Computed values

rhombohedral niobium sesquioxide (R-3) by r²SCAN → hole mass (in the ab plane) 0.97 m_e, hole mass (along c) 1.4 m_e
rhombohedral Mg<sub>3</sub>MnI<sub>8</sub> (R-3m) by r2SCAN+U+rVV10 → hole mass (in the ab plane) 1.2 m_e, hole mass (along c) 1.7 m_e
triclinic C<sub>12</sub>H<sub>12</sub>AgK<sub>5</sub>N<sub>2</sub>O<sub>22</sub>S<sub>4</sub> (P-1) by r2SCAN+rVV10 → hole mass (at 19° from the normal to the ab plane) 13 m_e, hole mass (at 31° from the normal to the bc plane) 40 m_e
YAs3S6 (P21/m) by r2SCAN+rVV10 → hole mass (along b) 1.1 m_e, hole mass (along [101]) 1.4 m_e, hole mass (along [10−1]) 5.8 m_e
LaY3Al4O12 (R32) by r²SCAN → hole mass (in the ab plane) 2.5 m_e, hole mass (along c) 1.0 m_e
monoclinic KMgScS<sub>3</sub> (P2<sub>1</sub>/m) by r2SCAN+rVV10 → hole mass (at 4° from the normal to the bc plane) 0.77 m_e, hole mass (along b) 2.2 m_e, hole mass (at 4° from c) 3.7 m_e
rhombohedral LiTb<sub>2</sub>FeO<sub>6</sub> (R-3) by r2SCAN+U → hole mass (in the ab plane) 2.8 m_e, hole mass (along c) 0.69 m_e
orthorhombic iridium diselenide (Pnma) by r²SCAN → hole mass (along b) 0.78 m_e, hole mass (along a) 1.4 m_e, hole mass (along c) 3.1 m_e
Rb2CeNpN4 (P2/m) by r²SCAN → hole mass (at 15° from [10−1]) 1.1 m_e, hole mass (along b) 3.8 m_e, hole mass (at 7° from [101]) 4.3 m_e
Ba2(NO3)(OH)3 (P-62m) by r²SCAN → hole mass (in the ab plane) 2.5 m_e, hole mass (along c) 1.1 m_e
monoclinic InTcI<sub>6</sub> (C2/m) by r2SCAN+rVV10 → hole mass (at 4° from the normal to the ab plane) 1.1 m_e, hole mass (along b) 8.4 m_e, hole mass (at 4° from a) 17 m_e
tetragonal cuprous sulfide (P4<sub>3</sub>2<sub>1</sub>2) by r²SCAN → hole mass (in the ab plane) 1.8 m_e, hole mass (along c) 2.0 m_e; vs observed: Cu2S (α, orthorhombic): hole mass = 1.8 m_e; Cu2S (γ): hole mass = 3 m_e (optical)
rhombohedral Fr<sub>4</sub>ZnAs<sub>2</sub> (R-3m) by r2SCAN+rVV10 → hole mass (in the ab plane) 1.1 m_e, hole mass (along c) 1.2 m_e
monoclinic CaCmV<sub>2</sub>O<sub>6</sub> (Pc) by r2SCAN+U → hole mass (normal to the ab plane) 3.1 m_e, hole mass (along a) 5.1 m_e, hole mass (along b) 5.2 m_e
orthorhombic KNi<sub>4</sub>(PO<sub>4</sub>)<sub>3</sub> (Pnnm) by r2SCAN+U → hole mass (along c) 0.89 m_e
monoclinic PbCPH<sub>6</sub>Cl<sub>3</sub> (Pm) by r2SCAN+rVV10 → hole mass (along b) 0.28 m_e, hole mass (at 2° from [10−1]) 0.33 m_e, hole mass (at 2° from [101]) 0.37 m_e
monoclinic SnSi<sub>2</sub>S<sub>6</sub> (C2/c) by r²SCAN → hole mass (normal to the bc plane) 0.77 m_e, hole mass (along b) 1.1 m_e, hole mass (along c) 7.4 m_e
tetragonal Rb<sub>2</sub>MgGeTe<sub>4</sub> (I-42m) by r2SCAN+rVV10 → hole mass (in the ab plane) 0.77 m_e, hole mass (along c) 1.1 m_e
monoclinic K<sub>2</sub>Cr<sub>2</sub>NpS<sub>6</sub> (C2/m) by r²SCAN → hole mass (along b) 4.5 m_e, hole mass (along a) 8.3 m_e
orthorhombic Ba<sub>2</sub>AgGaSe<sub>5</sub> (Cmc2<sub>1</sub>) by r2SCAN+rVV10 → hole mass (along a) 0.26 m_e, hole mass (along c) 0.70 m_e, hole mass (along b) 23 m_e
CuMgF5 (P21/c) by r²SCAN → hole mass (at 5° from a) 17 m_e, hole mass (along b) 26 m_e
ilmenite-type NiMnO<sub>3</sub> by r2SCAN+U → hole mass (in the ab plane) 2.1 m_e, hole mass (along c) 1.6 m_e
orthorhombic TlTaSe<sub>3</sub> (Pnma) by r2SCAN+rVV10 → hole mass (along a) 0.93 m_e, hole mass (along b) 1.6 m_e, hole mass (along c) 3.6 m_e
rhombohedral LaGaF (R-3m) by r²SCAN → hole mass (in the ab plane) 2.0 m_e, hole mass (along c) 4.8 m_e